First-principles data

ZnZrNi2 (P4/mmm) was studied in SevenNet-l3i5 (machine-learned potential), where its minimum optical phonon frequency ω_min at the Γ point (imaginary modes negative) equals 117.5 cm^-1.